* Ba2MgP2 [Cmc21]: r2SCAN+rVV10 and r2SCAN elastic stiffness C44 23.3 GPa, elastic stiffness C55 33.0 GPa, elastic stiffness C66 30.1 GPa
* Zr4Cu2S [C2/m]: r²SCAN elastic stiffness C46 4.8 GPa
* ZrIr7 [Fm-3m]: r²SCAN elastic stiffness C11 532 GPa, elastic stiffness C12 228 GPa, elastic stiffness C44 249 GPa
* Pd5Bi [Cmmm]: r²SCAN elastic stiffness C44 66.1 GPa, elastic stiffness C55 40.2 GPa, elastic stiffness C66 56.2 GPa
* Sc2VTe4 [Cm]: r2SCAN+rVV10 elastic stiffness C11 94.2 GPa, elastic stiffness C12 26.3 GPa, elastic stiffness C13 29.5 GPa, elastic stiffness C22 89.9 GPa, elastic stiffness C23 31.4 GPa, elastic stiffness C33 94.1 GPa
* CdSnAsP [Cc]: r2SCAN+rVV10 elastic stiffness C11 106 GPa, elastic stiffness C12 31.0 GPa, elastic stiffness C13 50.9 GPa, elastic stiffness C22 106 GPa, elastic stiffness C23 51.0 GPa, elastic stiffness C33 84.5 GPa
* SrCr(AsO4)2 [C2/m]: r2SCAN+U elastic stiffness C11 108 GPa, elastic stiffness C12 50.7 GPa, elastic stiffness C13 28.5 GPa, elastic stiffness C22 215 GPa, elastic stiffness C23 55.4 GPa, elastic stiffness C33 112 GPa
* Hf4SnSi [P4/mcc]: r²SCAN elastic stiffness C11 229 GPa, elastic stiffness C12 94.5 GPa, elastic stiffness C13 72.2 GPa, elastic stiffness C33 266 GPa, elastic stiffness C44 104 GPa, elastic stiffness C66 78.2 GPa
* La2AuAl6Ge4 [R-3m]: r²SCAN elastic stiffness C11 149 GPa, elastic stiffness C12 49.1 GPa, elastic stiffness C13 50.7 GPa, elastic stiffness C33 147 GPa, elastic stiffness C44 48.9 GPa, elastic stiffness C14 13.9 GPa
* Mn3CrSe6 [R3]: r²SCAN elastic stiffness C15 2.8 GPa
* Ce2NCl3 [Ibam]: r2SCAN+U elastic stiffness C44 0.9 GPa, elastic stiffness C55 5.4 GPa, elastic stiffness C66 31.2 GPa
* YIrGa2 [Cmcm]: r²SCAN elastic stiffness C11 213 GPa, elastic stiffness C12 89.9 GPa, elastic stiffness C13 121 GPa, elastic stiffness C22 159 GPa, elastic stiffness C23 57.5 GPa, elastic stiffness C33 124 GPa